zinc indium fluoride ZnIn2F6 in Pnma by HSEsol → unit cell volume 600.8 Å³, number of atoms in the cell 36
LaPSeS3 in P2_1/c by r2SCAN+rVV10 → cell volume V (24 atoms) 604.1 Å³